Calculated properties

| Formula | Symmetry | Theory | Electron mass (at 4° from a) [m_e] | Electron mass (at 18° from [01−1]) [m_e] | Electron mass (at 17° from [1−1−1]) [m_e] |
|---|---|---|---|---|---|
| C<sub>9</sub>H<sub>12</sub>N<sub>4</sub>O | P-1, No. 2 | r2SCAN+rVV10 | 1.0 | 13 | 22 |